derived from AMSET without the carriers' screening of phonons (r²SCAN's bands fitted to HSE06's, with spin-orbit coupling), and from the phonons' Boltzmann equation (r²SCAN) gives wurtzite BeTe (temperature: 300) a peak n-type ZT at 900 K with the lattice thermal conductivity scaled from 300 K of 0.42.